First-principles data

Calculations on W40Ni25B10P25 metallic glass (at.%) with DFT-r2SCAN (remark: a learned potential made the glass; this method failed its lab check) yield a thermal conductivity at 600 K of 7.73 W/(m K). Calculations on Ti57Cu33B10 metallic glass (at.%) with DFT-r2SCAN (remark: a learned potential made the glass; this method failed its lab check) yield a thermal conductivity at 600 K of 8.39 W/(m K). With DFT-r2SCAN, we obtain for Cu64Y23Ti13 metallic glass (at.%) (remark: a learned potential made the glass; this method failed its lab check) a thermal conductivity at 600 K of 9.72 W/(m K).